Ta$_{2}$NbN$_{3}$ (space group P$\bar{6}$, no. 174) | GGA-PBEsol | unit cell volume 67.38 Å³ | number of formula units Z 1